Computed values

Cu2NiSiO5 in C2/c / r²SCAN+U / unit cell volume 378.7 Å³ / number of atoms in the cell 36
ZnZrO2Br2 in #99 / PBE+D3(BJ) / cell volume V 107.1 Å³ / number of atoms in the cell 6
Sr6Pt2Au in #162 / r2SCAN meta-GGA / volume of the conventional unit cell 351.1 Å³ / number of atoms in the cell 9
TiTaAlC in #187 / DFT (PBE) / volume of the conventional unit cell 227.7 Å³ / number of formula units Z 4